{"compound": "trigonal Ge3Si2O25P6", "space_group": "No. 163", "method": "DFT (r2SCAN)", "vibrational entropy (50 K) [J/(mol K)]": 29, "vibrational entropy (100 K) [J/(mol K)]": 108, "vibrational entropy (200 K) [J/(mol K)]": 310, "vibrational entropy (298 K) [J/(mol K)]": 497, "vibrational entropy (600 K) [J/(mol K)]": 958, "vibrational entropy (1000 K) [J/(mol K)]": 1364}
{"compound": "rhombohedral CaPdC2O6", "space_group": "No. 148", "method": "DFT (r2SCAN)", "vibrational entropy (50 K) [J/(mol K)]": 11, "vibrational entropy (100 K) [J/(mol K)]": 46, "vibrational entropy (200 K) [J/(mol K)]": 118, "vibrational entropy (298 K) [J/(mol K)]": 175, "vibrational entropy (600 K) [J/(mol K)]": 303, "vibrational entropy (1000 K) [J/(mol K)]": 416}
{"compound": "cubic barium stannate (BaSnO3)", "space_group": "No. 221", "method": "DFT (r2SCAN)", "vibrational entropy (50 K) [J/(mol K)]": 8.0, "vibrational entropy (100 K) [J/(mol K)]": 33.0, "vibrational entropy (200 K) [J/(mol K)]": 82.0, "vibrational entropy (298 K) [J/(mol K)]": 120.0, "vibrational entropy (600 K) [J/(mol K)]": 198.5, "vibrational entropy (1000 K) [J/(mol K)]": 260.0}
{"compound": "Lu2MnS4", "space_group": "Fd-3m", "method": "DFT (r2SCAN)", "vibrational entropy (50 K) [J/(mol K)]": 25.2, "vibrational entropy (100 K) [J/(mol K)]": 73.5, "vibrational entropy (200 K) [J/(mol K)]": 160.3, "vibrational entropy (298 K) [J/(mol K)]": 222.6, "vibrational entropy (600 K) [J/(mol K)]": 338.8, "vibrational entropy (1000 K) [J/(mol K)]": 427.0}